With r2SCAN, we obtain for a (001) film of Sc-Ga-Al compound ScGaAl (about 8 Å thick (on the ordered crystal's own axes), with Cd for the outermost Ga) a density of states within about 0.2 eV of the Fermi energy of 0.757 states/eV per atom.
Calculations on barium calcium vanadium oxide (Ba2CaV2O8) in R-3m with r²SCAN shifted to the HSE06 gap yield a long-wavelength index of refraction of 1.96, an ε∞ of 3.85, a n(589 nm) of 2.00, an optical birefringence (λ → ∞) of 0.040, a birefringence Δn at 589 nm of 0.042 and a Vd of 33.